1. CrBiTe2 in R-3m: PBEsol unit cell volume (hexagonal axes, Z = 3) 338.5 Å³
2. NaNbO<sub>3</sub> in R3c: PBE unit cell volume (hexagonal axes, Z = 6) 371.0 Å³